Calculated properties

We ran r²SCAN+rVV10 on monoclinic C12H16MgO8 in P21/c and found that its S_vib(50 K) is 33 J/(mol K), its S_vib(100 K) is 107 J/(mol K), its S_vib(200 K) is 255 J/(mol K), its S_vib(298 K) is 381 J/(mol K), its S_vib(600 K) is 703 J/(mol K) and its S_vib(1000 K) is 1036 J/(mol K).